K3Al2Bi3 [Cmcm] by the learned potential PET-MAD, at its own relaxed structure and not DFT's => volume after relaxation with a machine learning potential 35.41 A^3/atom, formation energy from a machine learning potential at its own optimized geometries -0.362 eV per atom, formation energy with respect to competing phases, with relaxations and energies from the same ML interatomic potential 51 meV per atom
tetragonal Sn$_2$ZnAuSr [I$\bar{4}$m2] by r2SCAN => Sr-4d N(E$_F$) per eV per Sr atom 0.24, Au-5d N(E$_F$) per eV per Au atom 0.078, Zn-3d N(E$_F$) per eV per Zn atom 0.008, Sn-5s N(E$_F$) per eV per Sn atom 0.028, Sn-5p N(E$_F$) per eV per Sn atom 0.31
tetragonal Pt$_7$TaSr$_2$P$_3$ [I$\bar{4}$m2] by r2SCAN => ε$_2$ at 3 eV excluding the intraband (Drude) term 14, ε$_2$ at 5 eV excluding the intraband (Drude) term 7.5
trigonal Mo$_2$LuRbO$_8$ [P$\bar{3}$m1] by r2SCAN => energy spacing of the two uppermost valence bands 0.00 eV
C14 Laves phase KAu2 [P63/mmc] by r2SCAN => real part of the dielectric function at 633 nm -0.15, imaginary permittivity ε″ at 633 nm 6.7
tetragonal YInAs$_2$O$_8$ [I$\bar{4}$m2] by r2SCAN => electron Fröhlich coupling constant 1.74, electron polaron binding energy 107 meV, effective mass of the electron polaron 0.51 m_0, dimensionless Fröhlich hole–phonon coupling constant 5.16, polaron binding energy E$_p$ (holes) 335 meV, hole effective mass including the polaron correction 16 m_0
monoclinic Ba$_4$AsI$_5$ [C2/m], same cell size and shape as Pb$_4$AsI$_5$ by HSE06 => average nearest-neighbor distance 3.245 Å, mean distance between the barium site and the 6 closest atoms 3.312 Å
tetragonal In$_5$ScLa$_4$ [P4/mmm] by r2SCAN => ΔE$_f$ -0.6 eV per atom